{"formula": "DyFe₂B₆", "sg": "No. 71", "case": "double counting: fixed, bands: r2scan, kelvin: 600, wavelength: 5000", "xc": "r2SCAN+DMFT at 600 K with a fixed double counting, paramagnetic, from the conductivity under 0.5 eV", "plasma energy of the conductivity under 0.5 eV by DMFT [eV]": 3.29}
{"formula": "L12 Fe3Pd", "sg": "Pm-3m", "case": "double counting: fixed, bands: r2scan, kelvin: 600, wavelength: 5000", "xc": "r2SCAN+DMFT at 600 K with a fixed double counting, paramagnetic, from the conductivity under 0.5 eV", "plasma energy of the conductivity under 0.5 eV by DMFT [eV]": 5.07}